Calculated properties

Cd2GeSiN4 (I-42m) by r2SCAN => volume of the conventional unit cell (16 atoms) 199.0 Å³
K2PdCd2Cl8 (C2/m) by PBEsol => volume of the conventional unit cell 645.2 Å³, number of atoms in the cell 26, volume per atom 24.82 Å³
Ag2ICl (P4/mmm) by PBEsol => volume of the conventional unit cell 95.30 Å³, number of atoms in the cell 4
orthorhombic scandium indium nitride ScInN2 (Pmn21, No. 31) by r2SCAN => volume of the conventional unit cell 119.4 Å³, number of formula units Z 2
D022 NbPd3 by r2SCAN => volume of the conventional unit cell 122.1 Å³, number of atoms in the cell 8, volume per atom 15.27 Å³
rhombohedral Cd4SeS3 (R3m, No. 160) by r2SCAN => volume of the conventional unit cell (hexagonal axes) 629.0 Å³, number of formula units Z 3, volume per atom 26.21 Å³
MoGe (Cmcm) by PET-OMat-S (machine-learned potential) => volume of the conventional unit cell 125.4 Å³, number of formula units Z 4
monoclinic CsFePO4 (P21, No. 4) by r²SCAN+U => volume of the conventional unit cell (28 atoms) 469.8 Å³, volume per atom 16.78 Å³
tetragonal yttrium telluride Y2Te3 (P-4m2, No. 115) by r2SCAN => volume of the conventional unit cell (5 atoms) 158.6 Å³, volume per atom 31.72 Å³
trigonal ZrPt4S7Se3 (P3m1, No. 156) by rev-vdW-DF2 => volume of the conventional unit cell (15 atoms) 294.4 Å³
Ti6Al2Ge (P-62m) by r2SCAN => volume of the conventional unit cell 150.9 Å³, number of formula units Z 1
monoclinic rubidium copper selenide Rb3Cu8Se6 (C2/m, No. 12) by PBE => volume of the conventional unit cell (Z = 2) 746.3 Å³